Calculated properties

TiCoPt6 (P4/mmm) | DFT (r2SCAN) | magnitude of the Co spin magnetic moment with spin-orbit coupling 2.36 μ_B | magnitude of the Pt spin magnetic moment with spin-orbit coupling 0.17 μ_B | net spin magnetic moment including spin–orbit interaction 3.27 μB per formula unit
Mg₄AgGa₅ (P4/mmm) | DFT (r2SCAN) (remark: doubtful) | mean density of states in a window of roughly ±0.2 eV centred on EF 0.295 states/eV per atom
vertical SiH/BiTeCl heterostructure of monolayers | r²SCAN+rVV10 (remark: unreliable, as it has next to no gap) | interlayer binding energy per unit area 6.62 meV Å⁻² | vertical distance between the layers 2.71 Å | interfacial dipole -0.0577 eV
Ag₂Ni₂TeO₆ (C2/m) | hybrid DFT (HSE06) | computed smallest direct band-gap energy Eg,dir 2.27 eV | computed band gap with SOC 1.94 eV
strontium nitride hydride (R3̄m) | DFT (r2SCAN) | largest phonon frequency in the Brillouin zone 845 cm⁻¹ | frequency of the highest longitudinal optical (LO) mode at the Γ point 843 cm⁻¹ | average phonon wavenumber 300 cm⁻¹ | Debye characteristic temperature from the first moment of the phonon spectrum 576 K | largest phonon DOS gap 51 cm⁻¹ | phonon zero-point energy EZP 55.8 meV per atom
film of cubic CeO₂(111) on monoclinic Gd₃BiO₃(201̄) | r²SCAN+rVV10 with HSE06 band edges (remark: 4f levels left out) | band offset VBM(film) − VBM(substrate) -3.30 eV | band offset CBM(film) − CBM(substrate) -0.44 eV
C9H5N3S (P-1) | r²SCAN+rVV10 | number of electrons in occupied 2p states per C atom 2.7 | occupied C 2p band centre relative to the VBM -4.94 eV | number of electrons in occupied 1s states per H atom 0.7 | occupied H 1s band centre relative to the VBM -5.93 eV | number of electrons in occupied 2p states per N atom 3.3 | occupied N 2p band centre relative to the VBM -3.61 eV
La3RuPt2 (P4/mmm) | DFT (r2SCAN) | N_5d(EF) of La in states/(eV·La atom) 0.42 | N_4f(EF) of La in states/(eV·La atom) 0.051 | N_4d(EF) of Ru in states/(eV·Ru atom) 0.47 | N_5d(EF) of Pt in states/(eV·Pt atom) 0.14